At the LDA level, Pd6NiBi [#123] (+2% [001] uniaxial strain) shows a net magnetic moment μ of 0.1 μB/atom.
According to r²SCAN+SOC, holes in stannite-type CuZn2InSe4 (remark: The undoped crystal's own electrons and holes change the coefficient by 10 μV/K or more up to 10¹⁸ per cm³ at 600 K and up to 10¹⁹ at 900 K, and the second set's often at heavier doping and lower temperature too. Those values, of which some even have their sign reversed, hang on the gap, and on giving electrons and holes the same relaxation time. r2SCAN usually makes a gap too narrow. HSE06 gives these bands a gap of 1.37 eV) has a largest ratio of power factor to scattering time at 300 K of 15 ×10¹⁰ W/(m K² s), a largest ratio of power factor to scattering time at 600 K of 42 ×10¹⁰ W/(m K² s) and a largest ratio of power factor to scattering time at 900 K of 60 ×10¹⁰ W/(m K² s).
According to r2SCAN, Ni2RhSi4 [#166] (remark: metallic, and in good metals electrons carry most of the heat) has a Pugh ratio (K/G) of 2.49, a longitudinal sound velocity of 6.81 km s⁻¹, a shear wave velocity of 3.49 km s⁻¹, an average sound velocity of 3.91 km s⁻¹, a Debye temperature of 490 K and a minimum lattice contribution to the thermal conductivity of 1.4 W m⁻¹ K⁻¹.
According to r²SCAN+rVV10, YBi3O4Cl4 [#25] has an avg. Bader charge (Y) of 2.24 e, an avg. Bader charge (Bi) of 1.94 e, an avg. Bader charge (O) of -1.28 e and an avg. Bader charge (Cl) of -0.73 e.
At the r2SCAN level, CoRhZnGe [#216] shows a nearest-neighbour bond length d(Co–Ge) of 2.55 Å, a nearest-neighbour bond length d(Co–Zn) of 2.55 Å and a nearest-neighbour bond length d(Rh–Zn) of 2.55 Å.
According to r²SCAN+SOC, MnPd6Cu2 [#12] has a magnetocrystalline anisotropy constant of 0.29 MJ/m³, a magnetocrystalline anisotropy (MCA) of 0.23 meV per magnetic atom, a dimensionless magnetic hardness (κ) of 1.26, an upper bound on (BH)_max of 45 kJ/m³ and a net spin magnetization of 0.48 T.
According to r²SCAN+U, Y2NiTiO6 [R3] has an avg. Bader charge (Y) of 2.24 e, an avg. Bader charge (Ni) of 1.33 e, an avg. Bader charge (Ti) of 2.35 e and an avg. Bader charge (O) of -1.36 e.
At the PET-OMat-S (machine-learned potential) level, KNiF2Cl2 [#123] (using the KTiF2Cl2 cell parameters) shows a lowest q = 0 optical phonon frequency ν_opt (minus sign if imaginary) of 69.06 cm^-1.
At the r²SCAN+rVV10 level, a sheet of 14H polytype of plumbous iodide (4-layer) shows a cleavage energy E_cl of 0.2 J/m2.
According to r2SCAN, LaY2ScO [#123] has an ε_2 at 3 eV excluding the intraband (Drude) term of 8.4 and an ε_2 at 5 eV excluding the intraband (Drude) term of 4.1.
At the r2SCAN level, Tl2BiOF5 [I4mm] (remark: without LO-TO splitting) shows a highest optical phonon frequency at Γ of 670 cm^-1.
According to r2SCAN, Gd4Al4O11 [#6] has a root-mean-square displacement of oxygen atoms along a at 298 K of 0.068 Å, an rms vibrational amplitude of O in the b direction at 298 K of 0.072 Å and a root-mean-square displacement of oxygen along the c axis at 298 K of 0.070 Å.
According to r²SCAN+U shifted to the HSE06 gap, Fe3V2W(PO4)6 [#146] has a computed energy difference ΔE (absorption onset minus band gap) of 0.01 eV, an absorption threshold for vertical transitions at α = 10 μm⁻¹ of 1.82 eV and a limiting efficiency of a 0.5-micrometre-thick solar cell based on the direct absorption spectrum of 24.4 %.
At the r2SCAN level, Ta4AlW5 [P4/mmm] (+1.2% biaxial strain in the (100) plane) shows a computed electronic band gap of 0.0 eV.
At the HSE06+SOC level, holes in SrAu2SnSe4 [#23] shows a largest ratio of power factor to scattering time at 300 K of 3.9 ×10¹⁰ W/(m K² s), a largest ratio of power factor to scattering time at 600 K of 9.8 ×10¹⁰ W/(m K² s) and a largest ratio of power factor to scattering time at 900 K of 16 ×10¹⁰ W/(m K² s).
At the HSE06 level, CsAtCl2 [#166] shows a computed electronic band gap of 3.0 eV.
At the r2SCAN level, VPdGe2 [#11] shows a bulk modulus of 121 GPa.
According to EAM (force field), Zr2Co2Ni [#71] (+1.6% equibiaxial strain in (001)) has a volume per atom of 15 Å^3/atom.
At the r2SCAN level, 4H-SiC [P63mc] shows an elastic compliance sum S11 + S12 at 0 K of 1.63 1/TPa, a 0 K compliance matrix element S13 of -0.14 1/TPa and a 0 K compliance matrix element S33 of 1.80 1/TPa.
At the HSE06+SOC level, holes in Mg3Hg2Se5 [#119] shows an absolute Seebeck coefficient S(T = 300 K) at doping level N = 1e+18 cm⁻³ of 516 uV/K, an absolute Seebeck coefficient S(T = 300 K) at doping level N = 1e+19 cm⁻³ of 323 uV/K, an absolute Seebeck coefficient S(T = 300 K) at doping level N = 1e+20 cm⁻³ of 158 uV/K and an absolute Seebeck coefficient S(T = 300 K) at doping level N = 1e+21 cm⁻³ of 43 uV/K.
According to r2SCAN, LaCu2O4 [#15] has a ΔE to next VB (same spin) of 0.71 eV.
At the r2SCAN level, CaBiTiNbO6 [#146] shows a bulk modulus of 185 GPa.
At the r2SCAN level, AcRhRuO6 [#149] shows a ħω_p of 0.44 eV, a root mean square (RMS) electron velocity on the Fermi surface of 0.94 ×10⁵ m/s, an interconnect figure of merit ρλ of 263 ×10⁻¹⁶ Ω m², an ω_p,min of 0.38 eV, a maximum plasma frequency of 0.47 eV and a ρλ along the most favorable axis of 234 ×10⁻¹⁶ Ω m².
At the MACE-MPA-0 (machine-learned potential) level, BeCaTe2 [#122] (remark: without LO-TO splitting) shows a highest optical phonon frequency at Γ of 459 cm^-1.
At the r²SCAN+rVV10 level, CrP2S6 [#146] (temperature: 600 K) (remark: metallic, and in good metals electrons carry most of the heat; the lattice part leaves out scattering by electrons, so may be too high) shows a grain-interior phonon thermal conductivity parallel to a at 100 nm grain size of 3.9 W m⁻¹ K⁻¹, a b-axis κ_ph within one 100 nm crystallite of 3.9 W m⁻¹ K⁻¹ and a lattice thermal conductivity κ_L of an individual 100 nm crystallite along the c axis of 0.66 W m⁻¹ K⁻¹.
According to r2SCAN, Sr4InGa2 [R-3m] has a net magnetic moment μ of 0.1 μB/atom.
At the PBEsol level, Ga4AlP5 [#119] shows a total (electronic + ionic) dielectric constant of 12.
At the r2SCAN level, CrMn5Fe2 [#139] shows an ε_2 at 0.5 eV excluding the intraband (Drude) term of 32, an ε_2 at 0.75 eV excluding the intraband (Drude) term of 25, an ε_2 at 1 eV excluding the intraband (Drude) term of 30, an ε_2 at 1.25 eV excluding the intraband (Drude) term of 36, an ε_2 at 1.5 eV excluding the intraband (Drude) term of 38 and an ε_2 at 2 eV excluding the intraband (Drude) term of 31.
At the r²SCAN+rVV10 level, I4/mcm Mo5Ge3(110) on I4/mcm Mo5Si3(110) shows a work of separation (WoS) of 5.35 J/m2, a shortest interfacial contact distance of 2.53 Å and a contact potential of -0.275 eV.
At the PBEsol+SOC level, LaPtGe2 [#63] shows a plasma frequency of 4.0 eV, a ⟨v_F²⟩^(1/2) of 0.59 ×10⁶ m/s, a N(E_F) for both spins of 0.36 per eV per atom, an electron–phonon mass-enhancement parameter λ of 0.51, a transport e-ph coupling strength (λ_tr) of 0.49 and a phonon energy ħω where cumulative λ_tr(ω) reaches λ_tr/2 of 9.6 meV.
According to r2SCAN, Cs3PO3F2 [Fmm2] has a r2SCAN band gap without spin-orbit coupling of 5.32 eV.
At the r2SCAN level, Y2AuAl6Ge4 [#166] shows an average Bader volume of Y of 16.6 Å³, an average Bader volume of Au of 39.4 Å³, an average Bader volume of Al of 8.4 Å³ and an average Bader volume of Ge of 34.6 Å³.